| crystal | symmetry | method | remark | result |
|---|---|---|---|---|
| In₂Zn₂S₅ | R3m | HSE06+SOC | - | Seebeck coefficient at zero doping and 600 K with 1/τ(E) ∝ DOS(E) -705 μV/K; Seebeck coefficient at zero doping and 900 K with 1/τ(E) ∝ DOS(E) -469 μV/K |
| TiCu₄Te₄ | I-42m | HSE06+SOC | - | Seebeck coefficient at zero doping and 900 K with 1/τ(E) ∝ DOS(E) 306 μV/K |
| half-Heusler TaCoSn | F-43m | r2SCAN+SOC | The undoped crystal's own electrons and holes change the coefficient by 10 μV/K or more up to 10¹⁸ per cm³ at 900 K, and the second set's often at heavier doping and lower temperature too. Those values hang on the gap, and on giving electrons and holes the same relaxation time. HSE06 gives these bands a gap of 1.44 eV | Seebeck coefficient at zero doping and 600 K with 1/τ(E) ∝ DOS(E) -694 μV/K; Seebeck coefficient at zero doping and 900 K with 1/τ(E) ∝ DOS(E) -503 μV/K |
| SrLiN | P4₂/mmc | r2SCAN+SOC | The undoped crystal's own electrons and holes change the coefficient by 10 μV/K or more up to 10¹⁸ per cm³ at 600 K and up to 10¹⁹ at 900 K, and the second set's often at heavier doping and lower temperature too. Those values, of which some even have their sign reversed, hang on the gap, and on giving electrons and holes the same relaxation time. r2SCAN usually makes a gap too narrow. HSE06 gives these bands a gap of 1.14 eV | Seebeck coefficient at zero doping and 600 K with 1/τ(E) ∝ DOS(E) -544 μV/K; Seebeck coefficient at zero doping and 900 K with 1/τ(E) ∝ DOS(E) -370 μV/K |
| Mg₂YbSb₂ | P-3m1 | HSE06+SOC | - | Seebeck coefficient at zero doping and 600 K with 1/τ(E) ∝ DOS(E) 210 μV/K; Seebeck coefficient at zero doping and 900 K with 1/τ(E) ∝ DOS(E) -131 μV/K |
| BaCu2S2 | I4/mmm | r2SCAN+SOC | The undoped crystal's own electrons and holes change the coefficient by 10 μV/K or more up to 10¹⁸ per cm³ at 600 K and up to 10¹⁹ at 900 K, and the second set's often at heavier doping and lower temperature too. Those values, of which some even have their sign reversed, hang on the gap, and on giving electrons and holes the same relaxation time. r2SCAN usually makes a gap too narrow. HSE06 gives these bands a gap of 1.45 eV | Seebeck coefficient at zero doping and 600 K with 1/τ(E) ∝ DOS(E) -607 μV/K; Seebeck coefficient at zero doping and 900 K with 1/τ(E) ∝ DOS(E) -411 μV/K |
| Ag₂SeO₄ | Fddd | r2SCAN+SOC | The undoped crystal's own electrons and holes change the coefficient by 10 μV/K or more up to 10¹⁸ per cm³ at 600 K and up to 10¹⁹ at 900 K, and the second set's often at heavier doping and lower temperature too. Those values, of which some even have their sign reversed, hang on the gap, and on giving electrons and holes the same relaxation time. r2SCAN usually makes a gap too narrow. HSE06 gives these bands a gap of 2.16 eV | Seebeck coefficient at zero doping and 600 K with 1/τ(E) ∝ DOS(E) -690 μV/K; Seebeck coefficient at zero doping and 900 K with 1/τ(E) ∝ DOS(E) -448 μV/K |
| BiTeSe | C2/m | HSE06+SOC | - | Seebeck coefficient at zero doping and 300 K with 1/τ(E) ∝ DOS(E) 204 μV/K; Seebeck coefficient at zero doping and 600 K with 1/τ(E) ∝ DOS(E) 44 μV/K; Seebeck coefficient at zero doping and 900 K with 1/τ(E) ∝ DOS(E) 15 μV/K |
| AuBiSeS | R3m | r2SCAN+SOC | The undoped crystal's own electrons and holes change the coefficient by 10 μV/K or more up to 10¹⁹ per cm³ at 600 K and up to 10²⁰ at 900 K, and the second set's often at heavier doping and lower temperature too. Those values, of which some even have their sign reversed, hang on the gap, and on giving electrons and holes the same relaxation time. r2SCAN usually makes a gap too narrow. HSE06 gives these bands a gap of 0.71 eV | Seebeck coefficient at zero doping and 300 K with 1/τ(E) ∝ DOS(E) -632 μV/K; Seebeck coefficient at zero doping and 600 K with 1/τ(E) ∝ DOS(E) -307 μV/K; Seebeck coefficient at zero doping and 900 K with 1/τ(E) ∝ DOS(E) -202 μV/K |
| AgVTeO6 | P-31c | r2SCAN+SOC | The undoped crystal's own electrons and holes change the coefficient by 10 μV/K or more up to 10¹⁹ per cm³ at 300 K, up to 10²⁰ at 600 K and up to 10²¹ at 900 K, and the second set's often at heavier doping and lower temperature too. Those values, of which some even have their sign reversed, hang on the gap, and on giving electrons and holes the same relaxation time. r2SCAN usually makes a gap too narrow. HSE06 gives these bands a gap of 1.08 eV | Seebeck coefficient at zero doping and 300 K with 1/τ(E) ∝ DOS(E) -223 μV/K; Seebeck coefficient at zero doping and 600 K with 1/τ(E) ∝ DOS(E) -146 μV/K; Seebeck coefficient at zero doping and 900 K with 1/τ(E) ∝ DOS(E) -119 μV/K |
| Sc4Se5S | C2/m | r2SCAN+SOC | The undoped crystal's own electrons and holes change the coefficient by 10 μV/K or more up to 10²⁰ per cm³ at 300 K, up to 10²⁰ at 600 K and up to 10²¹ at 900 K, and the second set's often at heavier doping and lower temperature too. Those values, of which some even have their sign reversed, hang on the overlap, and on giving electrons and holes the same relaxation time. r2SCAN can close a real gap. HSE06 gives these bands a gap of 0.40 eV | Seebeck coefficient at zero doping and 300 K with 1/τ(E) ∝ DOS(E) -47 μV/K; Seebeck coefficient at zero doping and 600 K with 1/τ(E) ∝ DOS(E) -79 μV/K; Seebeck coefficient at zero doping and 900 K with 1/τ(E) ∝ DOS(E) -92 μV/K |
| Al₆Ge₅ | R-3c | r2SCAN+SOC | The undoped crystal's own electrons and holes change the coefficient by 10 μV/K or more up to 10¹⁸ per cm³ at 600 K and up to 10¹⁹ at 900 K, and the second set's often at heavier doping and lower temperature too. Those values, of which some even have their sign reversed, hang on the gap, and on giving electrons and holes the same relaxation time. r2SCAN usually makes a gap too narrow. HSE06 gives these bands a gap of 0.78 eV | Seebeck coefficient at zero doping and 300 K with 1/τ(E) ∝ DOS(E) 466 μV/K; Seebeck coefficient at zero doping and 600 K with 1/τ(E) ∝ DOS(E) 239 μV/K; Seebeck coefficient at zero doping and 900 K with 1/τ(E) ∝ DOS(E) 140 μV/K |
| RhBa₂TeO₆ | R-3m | r2SCAN+SOC | The undoped crystal's own electrons and holes change the coefficient by 10 μV/K or more up to 10¹⁸ per cm³ at 900 K, and the second set's often at heavier doping and lower temperature too. Those values hang on the gap, and on giving electrons and holes the same relaxation time. r2SCAN usually makes a gap too narrow. HSE06 gives these bands a gap of 1.47 eV | Seebeck coefficient at zero doping and 600 K with 1/τ(E) ∝ DOS(E) 696 μV/K; Seebeck coefficient at zero doping and 900 K with 1/τ(E) ∝ DOS(E) 467 μV/K |
| Mo₂InCuO₈ | C2/c | r2SCAN+SOC | The undoped crystal's own electrons and holes change the coefficient by 10 μV/K or more up to 10¹⁹ per cm³ at 600 K and up to 10²⁰ at 900 K, and the second set's often at heavier doping and lower temperature too. Those values, of which some even have their sign reversed, hang on the gap, and on giving electrons and holes the same relaxation time. r2SCAN usually makes a gap too narrow. HSE06 gives these bands a gap of 1.18 eV | Seebeck coefficient at zero doping and 300 K with 1/τ(E) ∝ DOS(E) -480 μV/K; Seebeck coefficient at zero doping and 600 K with 1/τ(E) ∝ DOS(E) -299 μV/K; Seebeck coefficient at zero doping and 900 K with 1/τ(E) ∝ DOS(E) -216 μV/K |
| Al₂SrBa₂As₄ | C2/m | r2SCAN+SOC | The undoped crystal's own electrons and holes change the coefficient by 10 μV/K or more up to 10¹⁸ per cm³ at 600 K and up to 10¹⁹ at 900 K, and the second set's often at heavier doping and lower temperature too. Those values, of which some even have their sign reversed, hang on the gap, and on giving electrons and holes the same relaxation time. r2SCAN usually makes a gap too narrow. HSE06 gives these bands a gap of 0.76 eV | Seebeck coefficient at zero doping and 300 K with 1/τ(E) ∝ DOS(E) -747 μV/K; Seebeck coefficient at zero doping and 600 K with 1/τ(E) ∝ DOS(E) -418 μV/K; Seebeck coefficient at zero doping and 900 K with 1/τ(E) ∝ DOS(E) -300 μV/K |
| BiCa₂Sr₂SbO | I4mm | HSE06+SOC | - | Seebeck coefficient at zero doping and 600 K with 1/τ(E) ∝ DOS(E) -400 μV/K; Seebeck coefficient at zero doping and 900 K with 1/τ(E) ∝ DOS(E) -295 μV/K |
| Sn₄SeS₃ | Pm | r2SCAN+SOC | The undoped crystal's own electrons and holes change the coefficient by 10 μV/K or more up to 10¹⁸ per cm³ at 900 K, and the second set's often at heavier doping and lower temperature too. Those values hang on the gap, and on giving electrons and holes the same relaxation time. r2SCAN usually makes a gap too narrow. HSE06 gives these bands a gap of 0.99 eV | Seebeck coefficient at zero doping and 600 K with 1/τ(E) ∝ DOS(E) -479 μV/K; Seebeck coefficient at zero doping and 900 K with 1/τ(E) ∝ DOS(E) -262 μV/K |
| Li₂B₂Se₅ | C2/c | r2SCAN+SOC | - | Seebeck coefficient at zero doping and 900 K with 1/τ(E) ∝ DOS(E) -652 μV/K |
| La4NiO8 | Cmmm | r2SCAN+U+SOC | The undoped crystal's own electrons and holes change the coefficient by 10 μV/K or more up to 10¹⁹ per cm³ at 900 K, and the second set's often at heavier doping and lower temperature too. Those values hang on the gap, and on giving electrons and holes the same relaxation time. HSE06 gives these bands a gap of 2.18 eV | Seebeck coefficient at zero doping and 600 K with 1/τ(E) ∝ DOS(E) -332 μV/K; Seebeck coefficient at zero doping and 900 K with 1/τ(E) ∝ DOS(E) -87 μV/K |
| In₂BaP₂ | P2₁/m | r2SCAN+SOC | The undoped crystal's own electrons and holes change the coefficient by 10 μV/K or more up to 10¹⁹ per cm³ at 900 K, and the second set's often at heavier doping and lower temperature too. Those values hang on the gap, and on giving electrons and holes the same relaxation time. r2SCAN usually makes a gap too narrow. HSE06 gives these bands a gap of 0.96 eV | Seebeck coefficient at zero doping and 600 K with 1/τ(E) ∝ DOS(E) -458 μV/K; Seebeck coefficient at zero doping and 900 K with 1/τ(E) ∝ DOS(E) -317 μV/K |
| alpha-NbO2 | I41/a | r2SCAN+SOC | The undoped crystal's own electrons and holes change the coefficient by 10 μV/K or more up to 10¹⁹ per cm³ at 600 K and up to 10²⁰ at 900 K, and the second set's often at heavier doping and lower temperature too. Those values, of which some even have their sign reversed, hang on the gap, and on giving electrons and holes the same relaxation time. r2SCAN usually makes a gap too narrow. HSE06 gives these bands a gap of 1.49 eV; The holes are so heavy that they may hop rather than move in bands, which the calculation assumes | Seebeck coefficient at zero doping and 600 K with 1/τ(E) ∝ DOS(E) -413 μV/K; Seebeck coefficient at zero doping and 900 K with 1/τ(E) ∝ DOS(E) -286 μV/K |
| ZnSr₃Sb₂O₉ | P-3m1 | r2SCAN+SOC | - | Seebeck coefficient at zero doping and 900 K with 1/τ(E) ∝ DOS(E) -793 μV/K |
| Na₂Se₂ | P6₃/mmc | HSE06+SOC | - | Seebeck coefficient at zero doping and 900 K with 1/τ(E) ∝ DOS(E) -706 μV/K |
| SnGa₄Sb₂Te | I-42m | HSE06+SOC | - | Seebeck coefficient at zero doping and 600 K with 1/τ(E) ∝ DOS(E) -513 μV/K; Seebeck coefficient at zero doping and 900 K with 1/τ(E) ∝ DOS(E) -342 μV/K |